Simulation summary

Mo2GaC in P-6m2 was studied in PET-OMAD-S (machine-learned potential) (remark: without LO-TO splitting), where its highest optical phonon frequency at Γ equals 662 cm-1.
MgSrO$_2$ in Pnma, No. 62 was studied in r2SCAN (remark: without LO-TO splitting), where its highest optical phonon frequency at Γ equals 673 cm-1.
Within PBEsol, ordered Cd$_{0.4}$Zn$_{0.6}$S$_{0.2}$Se$_{0.8}$ in C2, No. 5 (remark: without LO-TO splitting) is found to have a highest optical phonon frequency at Γ of 302 cm-1.
SrRh2B2 in Fddd was studied in r2SCAN (remark: without LO-TO splitting), where its highest optical phonon frequency at Γ equals 740 cm-1.
Within r2SCAN, NaH$_3$N$_3$C$_3$O$_3$Cl in R3m, No. 160 (under biaxial strain of -0.75% in the (0001) plane) (remark: without LO-TO splitting) is found to have a highest optical phonon frequency at Γ of 3291 cm-1.
Within LDA, Sn$_2$YIn in P4/mmm, No. 123 (remark: without LO-TO splitting) is found to have a highest optical phonon frequency at Γ of 165 cm-1.
Li2ZnGeSe4 in Pc was studied in r2SCAN (remark: without LO-TO splitting), where its highest optical phonon frequency at Γ equals 361 cm-1.
AuYBaSe$_3$ in Cmcm, No. 63 was studied in r2SCAN+rVV10 (remark: has imaginary modes; without LO-TO splitting), where its highest optical phonon frequency at Γ equals 192 cm-1.
Within SevenNet-l3i5 (machine-learned potential), Zn$_4$CoHf$_5$ in P4/mmm, No. 123 (remark: doubtful: it relaxed to a cell whose proportions differ from the given one's by over 8%; without LO-TO splitting) is found to have a highest optical phonon frequency at Γ of 172 cm-1.
ordered Ba$_2$Si$_{0.5}$Ge$_{0.5}$S$_2$Se$_2$ in Pm, No. 6 (uniaxial strain ∥ [010]: +0.75%) was studied in PBEsol (remark: without LO-TO splitting), where its highest optical phonon frequency at Γ equals 510 cm-1.
Within PET-OMat-S (machine-learned potential), LiAlI4 in I-4 (remark: without LO-TO splitting) is found to have a highest optical phonon frequency at Γ of 326 cm-1.
CdBeGe$_2$As$_4$ in I-4, No. 82 was studied in r2SCAN (remark: without LO-TO splitting), where its highest optical phonon frequency at Γ equals 470 cm-1.